Crystal; Symmetry; System; Theory; Remark; Result
Ho2ZnS2O14Te2; #2; -; r2SCAN meta-GGA; -; wavenumber of the highest-lying longitudinal polar phonon 1229 cm^-1
chalcopyrite-ordered GaInAs2; -; holes; HSE06 with spin–orbit coupling; -; "highest power factor normalised by the relaxation time at 300 K 7.6 ×10¹⁰ W/(m K² s); highest power factor normalised by the relaxation time at 600 K 28 ×10¹⁰ W/(m K² s); highest power factor normalised by the relaxation time at 900 K 55 ×10¹⁰ W/(m K² s)"
scandium chromium sulfide (ScCr2S4); #74; -; r2SCAN meta-GGA; -; "occupation n_3d per Sc atom 1.7; occupation n_3d per Cr atom 4.7; centroid of the occupied Cr 3d PDOS (E_F = 0) -2.85 eV; occupation n_3p per S atom 4.8; centroid of the occupied S 3p PDOS (E_F = 0) -4.09 eV"
SnB2S4; P21/c; -; r2SCAN meta-GGA; -; bulk modulus K 38 GPa
niobium cobalt phosphide (Nb4CoP); #124; -; optB88-vdW; -; DOS within ~0.4 eV of E_F 0.917 states/eV per atom
lead actinium gallium oxide (PbAc3Ga5O14); #150; temperature: 300 K; r2SCAN meta-GGA; -; "percentage ratio of third-order to harmonic forces under classical thermal sampling 16; percent 4-phonon contribution to τ⁻¹ of heat-carrying phonons 18; Wigner coherence term as a percentage of total κ_L 36"
Zr3CdH; Pm-3m; -; r2SCAN meta-GGA; -; "average Bader volume of Zr 18.7 Å^3; average Bader volume of Cd 27.1 Å^3; average Bader volume of H 6.1 Å^3"
BaCuSi2O6; I41/acd; -; r2SCAN meta-GGA; -; "√⟨u²⟩ per Cartesian component for Ba at 0 K 0.040 Å; √⟨u²⟩ per Cartesian component for Cu at 0 K 0.041 Å; √⟨u²⟩ per Cartesian component for Si at 0 K 0.043 Å; √⟨u²⟩ per Cartesian component for O at 0 K 0.061 Å"
barium strontium sulfide (BaSr2S3); #164; temperature: 600 K; r2SCAN+rVV10; -; "median mean free path (MFP) of heat-conducting phonons 21 nm; median group velocity of heat-carrying phonons 2.4 km s⁻¹; thermal-conductivity-weighted median phonon lifetime 8.8 ps"
rubidium hafnium oxide (Rb2HfO3); #63; -; r2SCAN meta-GGA; -; "computed smallest valence-to-conduction band separation at the same k-point 4.25 eV; bandgap calculated with spin–orbit coupling (SOC) 4.22 eV"
UPtSn intermetallic; #189; uniaxial ε_[1-100] = +1.5%, ε_⊥ = 0; HISS; -; "DOS within ~0.2 eV of E_F 0.226 states/eV per atom; spin polarisation near the Fermi level 40.92 %; maximum site-projected spin moment 2.723 μ_B"
Cd3Se2S; Cc; -; r2SCAN and r2SCAN+rVV10; signs depend on the cell's orientation; "electronic contribution to the Pockels coefficient r33 3.14 pm/V; electronic contribution to the Pockels coefficient r11 -2.21 pm/V; electronic contribution to the Pockels coefficient r62 2.22 pm/V; electronic contribution to the Pockels coefficient r21 2.22 pm/V; electronic contribution to the Pockels coefficient r42 -1.58 pm/V; electronic contribution to the Pockels coefficient r23 -1.58 pm/V"